Simulation summary

HSE06 run on hexagonal Sc3CoGa3Ge2 [P-62m] finished: volume of the unit cell (Z = 1) = 150.0 Å³
PBE run on tetragonal MnCuCo2Pt2Ni2 [P4/mmm] finished: volume of the unit cell (16 atoms) = 202.5 Å³
r2SCAN+rVV10 run on hexagonal BaAg3Al2 [P6/mmm] finished: volume of the unit cell = 128.8 Å³, number of formula units Z = 1
mBEEF run on cubic Ga4BiSb3 [P-43m] finished: volume of the unit cell = 238.0 Å³, number of atoms in the cell = 8
AM05 run on orthorhombic AlIn2GaTe4 [I222] finished: volume of the unit cell = 470.5 Å³, number of formula units Z = 2, volume per atom = 29.41 Å³
PET-MAD-S 1.6 (machine-learned potential) run on trigonal K3AgCr2O8 [P-3m1] finished: volume of the unit cell (Z = 1) = 221.3 Å³
PBEsol run on Ca2TiSnO6 [Pmm2] finished: volume of the unit cell (10 atoms) = 128.0 Å³, volume per atom = 12.80 Å³
MACE-MPA-0 (machine-learned potential) run on monoclinic PtCoNi2Si4 [Pm] finished: volume of the unit cell = 102.4 Å³, number of atoms in the cell = 8, volume per atom = 12.80 Å³
PBE run on trigonal HfGeSi2O8 [P3m1] finished: volume of the unit cell = 259.0 Å³, number of atoms in the cell = 12, volume per atom = 21.58 Å³
PBEsol run on cubic Ag [Im-3m] finished: volume of the unit cell (2 atoms) = 33.49 Å³
AM05 run on tetragonal PbBiO2I [I4mm] finished: volume of the unit cell (10 atoms) = 222.9 Å³
LDA run on tetragonal BaCdAsF [P4/nmm] finished: volume of the unit cell (8 atoms) = 174.6 Å³
PBEsol run on cubic Th3Sc [Pm-3m] finished: volume of the unit cell = 116.2 Å³, number of formula units Z = 1
LDA run on cubic K2NaBi [F-43m] finished: volume of the unit cell = 514.1 Å³, number of formula units Z = 4
TPSS run on monoclinic ordered RuAl1.5Ga0.5 [C2] finished: volume of the unit cell (12 atoms) = 166.5 Å³
r2SCAN+rVV10 run on monoclinic MgGa3Sb8O16N [P2] finished: volume of the unit cell (Z = 1) = 403.1 Å³